Computed values

r2SCAN meta-GGA run on Zr-Ir-Ni-Sn compound ZrIrNiSn in R3m, no. 160, -2.4% uniaxial strain along [11-20] finished: mean atomic volume = 16.7 Å3/atom
r2SCAN+rVV10 run on yttrium titanium tin oxide (Y2TiSnO6) in Ima2, no. 46 finished: magnetic moment per atom = 0.00 Bohr magnetons per atom
r2SCAN meta-GGA run on Zr4CoZn3 in P4/mmm finished: elastic constant C11 = 162 GPa, elastic constant C12 = 96.2 GPa, elastic constant C13 = 98.0 GPa, elastic constant C33 = 155 GPa, elastic constant C44 = 69.3 GPa, elastic constant C66 = 70.7 GPa
r2SCAN+rVV10 run on F-43m InAs(110) on F-43m CuI(110) finished: ideal work of separation (W_sep) = 0.881 J m⁻², shortest interfacial contact distance = 2.31 Å, interfacial dipole energy = 0.00542 eV